Computed values

compound, space group, case, functional, remark, result
CaZrV2O8, I-4m2, holes, HSE06 + SOC, -, highest power factor over relaxation time (300 K) 12 ×10¹⁰ W/(m K² s); highest power factor over relaxation time (600 K) 30 ×10¹⁰ W/(m K² s); highest power factor over relaxation time (900 K) 42 ×10¹⁰ W/(m K² s)
In4GeS4, Pa-3, hole carriers, DFT-HSE06, -, highest power factor over relaxation time (300 K) 13 ×10¹⁰ W/(m K² s)
CdAl4P4Se, R3m, hole carriers, HSE06 + SOC, -, "highest power factor over relaxation time (with a coefficient of at least 100 microvolt per K, 300 K) 2.7 ×10¹⁰ W/(m K² s); highest power factor over relaxation time (with a coefficient of at least 100 microvolt per K, 600 K) 12 ×10¹⁰ W/(m K² s)"
HoN, Fm-3m, hole carriers, DFT-HSE06, -, highest power factor over relaxation time (300 K) 11 ×10¹⁰ W/(m K² s); highest power factor over relaxation time (600 K) 33 ×10¹⁰ W/(m K² s); highest power factor over relaxation time (900 K) 82 ×10¹⁰ W/(m K² s)
ordered Sn0.25Ge0.75Te, Pmn2_1, hole carriers, HSE06 + SOC, -, "highest power factor over relaxation time (with a coefficient of at least 100 microvolt per K, 300 K) 16 ×10¹⁰ W/(m K² s)"
InF3, R-3c, hole carriers, r2SCAN + SOC, "The holes are so heavy that they may hop rather than move in bands, which the calculation assumes", highest power factor over relaxation time (300 K) 20 ×10¹⁰ W/(m K² s); highest power factor over relaxation time (600 K) 21 ×10¹⁰ W/(m K² s); highest power factor over relaxation time (900 K) 19 ×10¹⁰ W/(m K² s)
AgScHfS4, Imma, holes, HSE06 + SOC, -, highest power factor over relaxation time (300 K) 11 ×10¹⁰ W/(m K² s); highest power factor over relaxation time (600 K) 33 ×10¹⁰ W/(m K² s); highest power factor over relaxation time (900 K) 56 ×10¹⁰ W/(m K² s)
Zr(AsO4)F, C2/m, conduction-band electrons, HSE06 + SOC, -, highest power factor over relaxation time (300 K) 21 ×10¹⁰ W/(m K² s); highest power factor over relaxation time (600 K) 32 ×10¹⁰ W/(m K² s); highest power factor over relaxation time (900 K) 36 ×10¹⁰ W/(m K² s)
scheelite-type AgTcO4, -, conduction-band electrons, HSE06 + SOC, -, highest power factor over relaxation time (300 K) 8.9 ×10¹⁰ W/(m K² s); highest power factor over relaxation time (600 K) 19 ×10¹⁰ W/(m K² s); highest power factor over relaxation time (900 K) 27 ×10¹⁰ W/(m K² s)
LaTeF, P63/mmc, holes, HSE06 + SOC, -, "highest power factor over relaxation time (with a coefficient of at least 100 microvolt per K, 300 K) 2.6 ×10¹⁰ W/(m K² s); highest power factor over relaxation time (with a coefficient of at least 100 microvolt per K, 600 K) 12 ×10¹⁰ W/(m K² s)"
Cs2SnSe3, C2/m, conduction-band electrons, r2SCAN + SOC, -, highest power factor over relaxation time (300 K) 7.4 ×10¹⁰ W/(m K² s); highest power factor over relaxation time (600 K) 14 ×10¹⁰ W/(m K² s); highest power factor over relaxation time (900 K) 17 ×10¹⁰ W/(m K² s)
Mg2Mo3O8, P6_3mc, hole carriers, HSE06 + SOC, "The holes are so heavy that they may hop rather than move in bands, which the calculation assumes", highest power factor over relaxation time (300 K) 19 ×10¹⁰ W/(m K² s); highest power factor over relaxation time (600 K) 23 ×10¹⁰ W/(m K² s); highest power factor over relaxation time (900 K) 25 ×10¹⁰ W/(m K² s)